Computed values

PET-OMAD-S (machine-learned potential) predicts that tetragonal GaAl₄N₅ [I4/m, tetragonal] has a volume of the conventional unit cell of 170.4 Å³, a number of atoms in the cell of 20 and a volume per atom of 8.522 Å³. PBE gives trigonal HfMoCN [P3m1, trigonal] a volume of the conventional unit cell (4 atoms) of 45.04 Å³ and a volume per atom of 11.26 Å³. LDA gives cubic VFeCoGa [F4̄3m, cubic] a cell volume (Z = 4) of 177.6 Å³. HSE06 gives chalcopyrite AgGaS2 [I-42d] a unit cell volume (16 atoms) of 347.3 Å³. r2SCAN predicts that TiSiO4 [F-43m] has a conventional cell volume of 491.0 Å³ and a number of atoms in the cell of 24. PET-OMAD-S (machine-learned potential) predicts that monoclinic PbS [P2₁/m, monoclinic] has a unit cell volume of 230.2 Å³ and a number of atoms in the cell of 8. r2SCAN+rVV10 predicts that rhombohedral TlOCl [R3̄m, rhombohedral] has a unit cell volume (hexagonal axes) of 338.4 Å³ and a number of formula units Z of 6. PET-MAD-S 1.6 (machine-learned potential) predicts that chalcopyrite CuBSe₂ [I4̄2d, tetragonal] has a cell volume V (Z = 4) of 270.7 Å³. OFR2 gives monoclinic Mg₂Pd₂Al [C2/m, monoclinic] a volume of the unit cell of 170.5 Å³, a number of atoms in the cell of 10 and a volume per atom of 17.05 Å³. r2SCAN predicts that hexagonal TiRhAs [P6̄2m, hexagonal] has a unit-cell volume (Z = 3) of 135.1 Å³. PET-OMat-S (machine-learned potential) gives tetragonal La₂Mn₂O₃Se₂ [I4/mmm, tetragonal] a conventional cell volume of 333.8 Å³ and a number of formula units Z of 2. r2SCAN+rVV10 gives rhombohedral Nb₃SbS₆ [R3m, rhombohedral] a unit cell volume (hexagonal axes, 240 atoms) of 4970 Å³ and a volume per atom of 20.71 Å³. PBEsol gives rhombohedral GaAl₃O₆ [R3, rhombohedral] a unit cell volume (hexagonal axes) of 265.3 Å³ and a number of formula units Z of 3. r2SCAN gives rhombohedral NaBa₄Nb₃O₁₂ [R3m, rhombohedral] a volume of the unit cell (hexagonal axes, Z = 3) of 879.6 Å³. r2SCAN gives tetragonal BaMgZnSi₂ [I4̄m2, tetragonal] a unit cell volume of 220.5 Å³ and a number of formula units Z of 2. PBE+U gives Cr3Mn3O8 [P-1] a unit cell volume (14 atoms) of 159.6 Å³ and a volume per atom of 11.40 Å³. PET-OMAD-S+D3(BJ) (machine-learned potential) predicts that hexagonal Al₂SeS [P6̄m2, hexagonal] has a volume of the conventional unit cell of 175.4 Å³ and a number of formula units Z of 2. r2SCAN predicts that rhombohedral WFeCo₄Al₂ [R3̄m, rhombohedral] has a conventional cell volume (hexagonal axes, Z = 3) of 288.8 Å³. HSE06 gives monoclinic Rh₂GaSi₂ [C2/m, monoclinic] a volume of the conventional unit cell of 144.5 Å³ and a number of formula units Z of 2. MACE-MPA-0 (machine-learned potential) predicts that rhombohedral Sr₂PtRh₃ [R3̄m, rhombohedral] has a volume of the conventional unit cell (hexagonal axes, 18 atoms) of 353.8 Å³. vdW-DF3-opt1 gives InPb2 [I4/mmm] a cell volume V (Z = 2) of 176.1 Å³. r2SCAN gives tetragonal TiMnCo₂Ir₂Ga₂ [P4̄m2, tetragonal] a unit cell volume (Z = 1) of 105.4 Å³. PBE gives CsSnBi [Pnma] a cell volume (12 atoms) of 541.3 Å³. PBEsol gives monoclinic NiCu [C2/m, monoclinic] a cell volume of 86.43 Å³, a number of atoms in the cell of 8 and a volume per atom of 10.80 Å³.